Computed values

r2SCAN and PBEsol+U gives tetragonal CuFeSe2 (copper iron selenide) (space group No. 111) a single-crystal elastic constant C11 of 72.1 GPa, a single-crystal elastic constant C12 of 28.7 GPa, a single-crystal elastic constant C13 of 27.1 GPa, a single-crystal elastic constant C33 of 55.3 GPa, a single-crystal elastic constant C44 of 21.4 GPa and a single-crystal elastic constant C66 of 24.8 GPa.
r2SCAN meta-GGA gives tetragonal La2MgAg4Ga3 (space group No. 115) a single-crystal elastic constant C11 of 102 GPa, a single-crystal elastic constant C12 of 52.3 GPa, a single-crystal elastic constant C13 of 68.1 GPa, a single-crystal elastic constant C33 of 83.2 GPa, a single-crystal elastic constant C44 of 29.0 GPa and a single-crystal elastic constant C66 of 20.2 GPa.
r2SCAN meta-GGA predicts that tetragonal Ru4Al3B2 (space group No. 123) has a single-crystal elastic constant C11 of 441 GPa, a single-crystal elastic constant C12 of 159 GPa, a single-crystal elastic constant C13 of 119 GPa, a single-crystal elastic constant C33 of 490 GPa, a single-crystal elastic constant C44 of 103 GPa and a single-crystal elastic constant C66 of 104 GPa.
r2SCAN meta-GGA gives CuInZrSeS2 (space group Cmcm) (remark: elastically unstable) a single-crystal elastic constant C44 of -5.8 GPa, a single-crystal elastic constant C55 of 32.1 GPa and a single-crystal elastic constant C66 of 16.5 GPa.
r2SCAN meta-GGA predicts that monoclinic Al2GeS4 (space group No. 12) has a single-crystal elastic constant C11 of 103 GPa, a single-crystal elastic constant C12 of 44.6 GPa, a single-crystal elastic constant C13 of 36.8 GPa, a single-crystal elastic constant C22 of 146 GPa, a single-crystal elastic constant C23 of 29.7 GPa and a single-crystal elastic constant C33 of 163 GPa.
r2SCAN meta-GGA predicts that triclinic La2RhRuO8 (space group No. 2) has a single-crystal elastic constant C24 of -3.1 GPa, a single-crystal elastic constant C25 of -1.4 GPa, a single-crystal elastic constant C26 of -24.4 GPa, a single-crystal elastic constant C34 of 7.6 GPa, a single-crystal elastic constant C35 of 19.6 GPa and a single-crystal elastic constant C36 of 11.0 GPa.
r2SCAN meta-GGA predicts that tetragonal Pt9InSn2 (space group No. 123) has a single-crystal elastic constant C11 of 300 GPa, a single-crystal elastic constant C12 of 183 GPa, a single-crystal elastic constant C13 of 183 GPa, a single-crystal elastic constant C33 of 299 GPa, a single-crystal elastic constant C44 of 82.6 GPa and a single-crystal elastic constant C66 of 81.9 GPa.
r2SCAN+rVV10 gives trigonal ZnS2O6Cl2 (space group No. 147) a single-crystal elastic constant C15 of 0.5 GPa.